Computed values

1. a-B0.67Ca0.33Ox: r2SCAN+rVV10 (remark: a learned potential made the glass) mass per unit volume 2.60 g/cm3
2. GaIn4Mg4 [#139]: r²SCAN (remark: elastically unstable) theoretical density 5.16 g/cm3